Computed values

At the r2SCAN with HSE06 band edges level, a vacancy on the Er sublattice in orthorhombic Er2HfS5 [Pnma] shows a 0–0 transition energy for hole capture starting from charge state 0 of 1.14 eV, a relaxation energy E_rel (hole capture, initial charge 0) of 1.00 eV, an average vibrational quantum for hole capture by a center of charge 0 of 16 meV, a HR factor S, lower limit (h⁺ capture, charge state 0) of 61.0 and a classical barrier ΔE_b for non-radiative hole capture in the 0 charge state of 0.01 eV.
According to r2SCAN with HSE06 band edges, Zn on S's site in 8H-ZnS [P63mc] (site 2b at 1/3 2/3 0.22) has a 0–0 transition energy for hole capture starting from charge state +1 of 1.70 eV, a relaxation energy E_rel (hole capture, initial charge +1) of 0.56 eV, an average vibrational quantum for hole capture by a center of charge +1 of 25 meV, a HR factor S, lower limit (h⁺ capture, charge state +1) of 22.0, a classical barrier ΔE_b for non-radiative hole capture in the +1 charge state of 0.59 eV and a PL peak position for radiative hole capture by the +1 charge state of 1.14 eV.
At the r2SCAN with HSE06 band edges level, a vacancy on the Te sublattice in marcasite FeTe2 (remark: further charges may be stable) shows a 0–0 transition energy for hole capture starting from charge state -2 of 0.65 eV, a relaxation energy E_rel (hole capture, initial charge -2) of 0.11 eV, an average vibrational quantum for hole capture by a center of charge -2 of 22 meV, a HR factor S, lower limit (h⁺ capture, charge state -2) of 5.3, a classical barrier ΔE_b for non-radiative hole capture in the -2 charge state of 0.63 eV and a PL peak position for radiative hole capture by the -2 charge state of 0.54 eV.
At the r2SCAN with HSE06 band edges level, antisite Y on the Cu sublattice in monoclinic CuSe2Y [P2/m] (remark: further charges may be stable) shows a 0–0 transition energy for hole capture starting from charge state +1 of 1.42 eV, a relaxation energy E_rel (hole capture, initial charge +1) of 0.18 eV, an average vibrational quantum for hole capture by a center of charge +1 of 23 meV, a HR factor S, lower limit (h⁺ capture, charge state +1) of 7.8, a classical barrier ΔE_b for non-radiative hole capture in the +1 charge state of 2.21 eV and a PL peak position for radiative hole capture by the +1 charge state of 1.25 eV.
According to r2SCAN with HSE06 band edges, F on O's site in MgSeO4 [Cmcm] (site 8f at 0 0.24 0.04) has a 0–0 transition energy for hole capture starting from charge state -1 of 2.82 eV, a relaxation energy E_rel (hole capture, initial charge -1) of 1.33 eV, an average vibrational quantum for hole capture by a center of charge -1 of 48 meV, a HR factor S, lower limit (h⁺ capture, charge state -1) of 27.7, a classical barrier ΔE_b for non-radiative hole capture in the -1 charge state of 0.41 eV and a PL peak position for radiative hole capture by the -1 charge state of 1.48 eV.
According to r2SCAN with HSE06 band edges, a N atom occupying an O lattice site in cubic CaIn2O4 [Fd-3m] has a 0–0 transition energy for hole capture starting from charge state -1 of 2.19 eV, a relaxation energy E_rel (hole capture, initial charge -1) of 0.86 eV, an average vibrational quantum for hole capture by a center of charge -1 of 37 meV, a HR factor S, lower limit (h⁺ capture, charge state -1) of 23.1, a classical barrier ΔE_b for non-radiative hole capture in the -1 charge state of 0.51 eV and a PL peak position for radiative hole capture by the -1 charge state of 1.33 eV.
At the r2SCAN with HSE06 band edges level, Mn on Mg's site in Mg2SeS [P3m1] (site 1b at 1/3 2/3 0.48) shows a zero-phonon energy for electron capture at a centre of charge +1 of 3.34 eV, a Franck-Condon shift d_FC for capture of an electron by a center of charge +1 of 0.42 eV, a mean phonon energy E_ph for capture of an electron by the +1 charge state of 33 meV and a vertical emission energy for radiative electron capture by the +1 state of 2.92 eV.
According to r2SCAN+rVV10 with HSE06 band edges, a Mg atom occupying a Ga lattice site in monoclinic BrGaPo [P2_1/c] (remark: further charges may be stable) has a zero-phonon energy for electron capture at a centre of charge 0 of 1.31 eV, a Franck-Condon shift d_FC for capture of an electron by a center of charge 0 of 0.57 eV, a mean phonon energy E_ph for capture of an electron by the 0 charge state of 14 meV, a lower-bound Huang-Rhys factor for capture of an electron by the defect with charge 0 of 42.0, a classical NMP barrier (e⁻ capture, initial charge state 0) of 0.24 eV and a vertical emission energy for radiative electron capture by the 0 state of 0.74 eV.
According to r2SCAN with HSE06 band edges, O vacancy in SrSn(PO4)2 [C2/c] (site 8f at 0.05 0.28 0.1) (remark: further charges may be stable) has a 0–0 transition energy for hole capture starting from charge state +1 of 3.33 eV.
According to r2SCAN+rVV10 with HSE06 band edges, a vanadium atom occupying a Zn lattice site in monoclinic CdTe3Zn2 [Cc] (site 4a at 0.0 0.25 0.5) has a zero-phonon energy for electron capture at a centre of charge +1 of 1.19 eV, a Franck-Condon shift d_FC for capture of an electron by a center of charge +1 of 0.23 eV, a mean phonon energy E_ph for capture of an electron by the +1 charge state of 16 meV, a lower-bound Huang-Rhys factor for capture of an electron by the defect with charge +1 of 14.6, a classical NMP barrier (e⁻ capture, initial charge state +1) of 1.02 eV and a vertical emission energy for radiative electron capture by the +1 state of 0.96 eV.
According to r2SCAN+rVV10 with HSE06 band edges, interstitial S in Cd2SeS [P-4m2] has a zero-phonon energy for electron capture at a centre of charge +1 of 1.28 eV, a Franck-Condon shift d_FC for capture of an electron by a center of charge +1 of 0.44 eV, a mean phonon energy E_ph for capture of an electron by the +1 charge state of 29 meV, a lower-bound Huang-Rhys factor for capture of an electron by the defect with charge +1 of 15.3, a classical NMP barrier (e⁻ capture, initial charge state +1) of 0.40 eV and a vertical emission energy for radiative electron capture by the +1 state of 0.84 eV.
At the r2SCAN+rVV10 with HSE06 band edges level, Mg on Cu's site in CuInGeSe4 [I-4] shows a 0–0 transition energy for hole capture starting from charge state -1 of 1.29 eV, a relaxation energy E_rel (hole capture, initial charge -1) of 0.48 eV, an average vibrational quantum for hole capture by a center of charge -1 of 14 meV, a HR factor S, lower limit (h⁺ capture, charge state -1) of 34.9, a classical barrier ΔE_b for non-radiative hole capture in the -1 charge state of 0.34 eV and a PL peak position for radiative hole capture by the -1 charge state of 0.81 eV.